With r2SCAN+rVV10, we obtain for Sr2Ca2SbAsO [I4mm, No. 107] (at 300 kelvin) a median v_g of heat-carrying phonons along the direction of lowest κ of 2.1 km s⁻¹ and a median τ_ph (heat carriers, lowest-κ direction) of 20 ps. Calculations on AgSc(SeO4)2 [C2/m] (at 300 K) with r²SCAN yield a median v_g of heat-carrying phonons along the direction of lowest κ of 0.96 km s⁻¹. With r2SCAN+rVV10, we obtain for CsLaZnTe3 [Cmcm, No. 63] (at 300 kelvin) a median v_g of heat-carrying phonons along the direction of lowest κ of 0.81 km s⁻¹ and a median τ_ph (heat carriers, lowest-κ direction) of 13 ps. Calculations on In(TeO3)Cl [P2_1/c, No. 14] (at 300 kelvin) with r2SCAN+rVV10 yield a median speed of heat-carrying phonons along the highest-κ direction of 2.1 km s⁻¹ and a median phonon scattering time for heat-carrying modes in the direction of best heat conduction of 18 ps. Calculations on V2C [P-3m1, No. 164] (at 600 kelvin) with r²SCAN yield a median v_g of heat-carrying phonons along the direction of lowest κ of 3.3 km s⁻¹ and a median τ_ph (heat carriers, lowest-κ direction) of 14 ps. Calculations on Ho(SeO3)Cl [Pnma, No. 62] (at 300 kelvin) with r²SCAN yield a median speed of heat-carrying phonons along the highest-κ direction of 2.1 km s⁻¹ and a median phonon scattering time for heat-carrying modes in the direction of best heat conduction of 6.1 ps. With r2SCAN+U, we obtain for Mo2Si4O7(PO4)4 [P-1, No. 2] (at 300 kelvin) a median v_g of heat-carrying phonons along the direction of lowest κ of 1.3 km s⁻¹. With r2SCAN+rVV10, we obtain for BiSiTe3 [R-3, No. 148] (at 300 kelvin) a median v_g of heat-carrying phonons along the direction of lowest κ of 0.84 km s⁻¹ and a median τ_ph (heat carriers, lowest-κ direction) of 58 ps. Calculations on AlAsO4 [I-4, No. 82] (at 600 kelvin) with r²SCAN yield a κ-weighted median phonon speed of 3.4 km s⁻¹. Calculations on RbZn2(HPO4)(PO4) [P-1, No. 2] (at 300 kelvin) with r²SCAN yield a κ-weighted median phonon speed of 2.0 km s⁻¹. With r2SCAN+rVV10, we obtain for HgGa4As4Se [R3m, No. 160] (at 300 kelvin) a median v_g of heat-carrying phonons along the direction of lowest κ of 1.2 km s⁻¹ and a median τ_ph (heat carriers, lowest-κ direction) of 7.7 ps. With r2SCAN+rVV10, we obtain for ZrSnSe4 [Imm2] (at 300 K) a median v_g of heat-carrying phonons along the direction of lowest κ of 1.3 km s⁻¹ and a median τ_ph (heat carriers, lowest-κ direction) of 37 ps. Calculations on PtP2O6F2 [P-3, No. 147] (at 300 kelvin) with r2SCAN+rVV10 yield a median v_g of heat-carrying phonons along the direction of lowest κ of 1.1 km s⁻¹ and a median τ_ph (heat carriers, lowest-κ direction) of 38 ps. With r²SCAN, we obtain for NaNdS2 [R-3m, No. 166] (at 600 kelvin) a median v_g of heat-carrying phonons along the direction of lowest κ of 2.0 km s⁻¹ and a median τ_ph (heat carriers, lowest-κ direction) of 12 ps. Calculations on CsGdCdTe3 [Cmcm, No. 63] (at 300 kelvin) with r2SCAN+rVV10 yield a median speed of heat-carrying phonons along the highest-κ direction of 1.1 km s⁻¹ and a median phonon scattering time for heat-carrying modes in the direction of best heat conduction of 12 ps. With r2SCAN+rVV10, we obtain for CrPSe4 [C2/m, No. 12] (at 600 kelvin) a median speed of heat-carrying phonons along the highest-κ direction of 1.9 km s⁻¹ and a median phonon scattering time for heat-carrying modes in the direction of best heat conduction of 14 ps. Calculations on α-Sm2S3 (at 300 kelvin) with r²SCAN yield a median speed of heat-carrying phonons along the highest-κ direction of 1.7 km s⁻¹ and a median phonon scattering time for heat-carrying modes in the direction of best heat conduction of 7.3 ps. Calculations on BaB2Se4 [Cc, No. 9] (at 600 kelvin) with r2SCAN+rVV10 yield a median speed of heat-carrying phonons along the highest-κ direction of 1.4 km s⁻¹ and a median phonon scattering time for heat-carrying modes in the direction of best heat conduction of 1.6 ps. With r2SCAN+U, we obtain for layered LiCrO2 [R-3m] (at 300 K) a median v_g of heat-carrying phonons along the direction of lowest κ of 2.6 km s⁻¹ and a median τ_ph (heat carriers, lowest-κ direction) of 3.8 ps. With r²SCAN, we obtain for NaScS2 [R-3m] (at 600 K) a median speed of heat-carrying phonons along the highest-κ direction of 2.3 km s⁻¹ and a median phonon scattering time for heat-carrying modes in the direction of best heat conduction of 1.9 ps. With r²SCAN, we obtain for carlfriesite (CaTe3O8) (at 300 kelvin) a median speed of heat-carrying phonons along the highest-κ direction of 2.3 km s⁻¹ and a median phonon scattering time for heat-carrying modes in the direction of best heat conduction of 11 ps. With r²SCAN, we obtain for SnO(SeO3) [Ima2, No. 46] (at 300 kelvin) a median speed of heat-carrying phonons along the highest-κ direction of 2.2 km s⁻¹. With r2SCAN+U, we obtain for szomolnokite (FeSO4·H2O) [C2/c, No. 15] (at 300 kelvin) a κ-weighted median phonon speed of 2.7 km s⁻¹. With r²SCAN, we obtain for Sr2YAlS5 [Cmc21] (at 300 K) a median v_g of heat-carrying phonons along the direction of lowest κ of 2.2 km s⁻¹ and a median τ_ph (heat carriers, lowest-κ direction) of 16 ps.